| formula | space group | functional | optical dielectric constant ε_∞ calculated with HSE06 |
|---|---|---|---|
| potassium palladium sulfide (K2Pd3S4) | Fddd, No. 70 | HSE06, on the structure from r2SCAN+rVV10 | 5.93 |